First-principles data

antifluorite beryllium carbide by r2SCAN's harmonic phonons → zero-point renormalization of the band gap at fixed lattice parameters (r2SCAN phonons) -219 meV, vibrational correction to E_g at 300 K and fixed lattice constants from r2SCAN lattice dynamics -229 meV
CuBa2Si (space group Amm2) by DFT (r2SCAN) → real relative permittivity (n² − k²) at 633 nm 5.7, dielectric loss factor ε″ at 633 nm wavelength 15
I-42d CdSnP2(100) on P-4m2 AlInAs2(001) [zincblende (100)], fit 3 by r2SCAN+rVV10 → distance between the closest film and substrate atoms 2.34 Å
Cu3PSe2S2 (space group Pmn21), interstitial Cu, in the growth that favours it most by r2SCAN with HSE06 band edges → midgap formation energy 1.60 eV